Computed values

Within r2SCAN, BeO4RbV (space group F-43m) is found to have a magnetic moment of 0.00 μB per formula unit.
Within r2SCAN+rVV10, BeC2CaO6 (space group C2) is found to have a magnetic moment per formula unit of 0.00 μB.